With r2SCAN+U, we obtain for V4Cu3O12 (Im-3) a m(Cu) of 0.58 μB, a m(V) of -0.42 μB and a m(O) of 0.12 μB.
Calculations on PuCu2Rb2Te4 (C2/m) with r2SCAN+rVV10 yield a m(Cu) of -0.05 μB and a m(Pu) of 4.71 μB.
With DFT-r2SCAN, we obtain for Y2MnFeGe2C (Cm) a m(Mn) of 2.56 μB, a m(Fe) of -1.86 μB and a m(C) of -0.06 μB.
With r2SCAN+rVV10, we obtain for CrCuCsTe2Se (P21/m) a m(Cu) of -0.04 μB, a m(Cr) of 2.96 μB and a m(Se) of -0.08 μB.
With DFT-r2SCAN, we obtain for Ca8InSn2 (C2/m) a m(In) of -0.05 μB.
With r2SCAN+U, we obtain for KNpS2O8 (P-1) a m(Np) of 3.56 μB.
Calculations on AlFe8Nb3 (R3m) with DFT-r2SCAN yield a m(Al) of -0.10 μB.
With DFT-r2SCAN, we obtain for Pu2Rb2F7 (Cmmm) a m(Pu) of 4.81 μB.
Calculations on Al3CoSc4 (P4/mmm) with DFT-r2SCAN yield a m(Co) of 1.47 μB.
With DFT-r2SCAN, we obtain for Co4Ni (Immm) a m(Ni) of 0.76 μB.
Calculations on LaMn4S8 (R-3m) with DFT-r2SCAN yield a m(La) of -0.03 μB.
Calculations on Sc5Sb2As2 (Cmce) with DFT-r2SCAN yield a m(Sb) of -0.04 μB and a m(As) of -0.04 μB.
With DFT-r2SCAN, we obtain for PuUNa2N4 (P2/m) a m(U) of 0.13 μB and a m(Pu) of 3.61 μB.
With DFT-r2SCAN, we obtain for In4ZrSc5 (Pmmm) a m(Zr) of 0.06 μB.
Calculations on Mn5Sc2B4 (Fmmm) with DFT-r2SCAN yield a m(Sc) of -0.21 μB and a m(B) of -0.14 μB.
With DFT-r2SCAN, we obtain for CrFeAl2 (Fm-3m) a m(Cr) of 3.03 μB and a m(Fe) of -0.03 μB.
With DFT-r2SCAN, we obtain for Zr4CoGe (P4/mcc) a m(Zr) of -0.05 μB and a m(Co) of 0.49 μB.
With r2SCAN+U, we obtain for PuCs2F6 (P-3m1) a m(Pu) of 3.51 μB.
Calculations on AuCuRbBr6 (P1) with r2SCAN+rVV10 yield a m(Cu) of 0.48 μB.
With DFT-r2SCAN, we obtain for Pt6MnHf (P4/mmm) a m(Mn) of 4.19 μB.
With r2SCAN+rVV10, we obtain for SrOs2O8 (C2/m) a m(Os) of 0.33 μB.
Calculations on AgSr3Ba (Pm-3m) with DFT-r2SCAN yield a m(Ba) of 0.10 μB and a m(Ag) of -0.04 μB.
With r2SCAN+U, we obtain for PuCrGa2O8 (Cmmm) a m(Cr) of 1.74 μB and a m(Pu) of 2.32 μB.
Calculations on PdMnLaSi2 (I-4m2) with DFT-r2SCAN yield a m(La) of 0.04 μB, a m(Mn) of 3.72 μB, a m(Pd) of 0.12 μB and a m(Si) of -0.05 μB.
With r2SCAN+U, we obtain for Co2Mn3CrP6O24 (P1) a m(Cr) of -2.38 μB.
Calculations on MnAl2Sb2P6O24 (P21/c) with r2SCAN+U yield a m(Mn) of 4.34 μB.
Calculations on Ga6Fe6Hf (Immm) with DFT-r2SCAN yield a m(Hf) of -0.16 μB.
Calculations on MoK3F8 (C2/c) with r2SCAN+U yield a m(Mo) of 0.61 μB.
Calculations on In2CeCsBr6 (R3) with r2SCAN+U yield a m(Ce) of 1.01 μB.
Calculations on Ni12Ti (I4/mmm) with DFT-r2SCAN yield a m(Ti) of -0.41 μB.
Calculations on MoCu2Br6 (C2/m) with r2SCAN+U+rVV10 yield a m(Cu) of 0.30 μB.
Calculations on TaNiSr4O8 (Cmmm) with r2SCAN+U yield a m(Ni) of 1.12 μB.